Computed values

Q: What does r²SCAN with HSE06 band edges give for a missing Ba atom in CaBaO2 (space group Pnma) (in the growth limit that most favours this defect) (remark: further charges may be stable)?
A: The charge-state +2 formation energy (E_F at the VB maximum) is 3.27 eV, the charge-state 0 formation energy (E_F at the VB maximum) is 3.56 eV, the charge-state -1 formation energy (E_F at the VB maximum) is 3.66 eV and the charge-state -2 formation energy (E_F at the VB maximum) is 4.69 eV.